Simulation summary

Within r²SCAN, Gd3GaO6 [Cmc2_1, orthorhombic] is found to have a free path beyond which half of the heat is carried at 300 K by the Boltzmann equation in r2SCAN of 65.3 nm, a share of the heat-carrying phonons' scattering that is by four-phonon collisions at 300 K by the Boltzmann equation in r2SCAN of 5.6 % and a rise in the lattice thermal conductivity in r2SCAN at 300 K with one isotope of each element of 0.43 %.